r²SCAN predicts that Ba2Mg (I4/mmm) has a cell volume V of 303.8 Å³ and a number of atoms in the cell of 6.

PET-OMat-S (machine-learned potential) predicts that La2RhPdB2N2 (No. 115) has a cell volume V (Z = 1) of 114.8 Å³ and a volume per atom of 14.34 Å³.